DFT results

r²SCAN gives Sc6IrAl3 (P21/m) an elastic constant C46 of 14.1 GPa.